Computed values

When cubic TaCrMnGa (space group No. 216) is calculated with r²SCAN, the computed band gap with spin-orbit coupling is 0.00 eV.
When tetragonal RaSrPdO2F2 (space group No. 107) is calculated with r²SCAN, the computed band gap with spin-orbit coupling is 0.00 eV.
We ran r²SCAN on Hf2AuAl (space group Amm2) and found that its computed band gap with spin-orbit coupling is 0.00 eV.
When Ba6PtCu (space group P-31c) is calculated with r²SCAN, the computed band gap with spin-orbit coupling is 0.00 eV.
When tetragonal AgSn3Te4 (space group No. 139) is calculated with r²SCAN+rVV10, the computed band gap with spin-orbit coupling is 0.00 eV.
We ran r²SCAN on tetragonal La2IrAgAu (space group No. 129) and found that its computed band gap with spin-orbit coupling is 0.00 eV.